First-principles data

Compound, Space group, Functional, r2SCAN mean in-plane electron effective mass m_e* [m0]
tetragonal Zn2SeBr2, #119, "derived from a calculation of effective masses (r2SCAN on HSE06+D3's structure, without spin-orbit coupling)", 0.24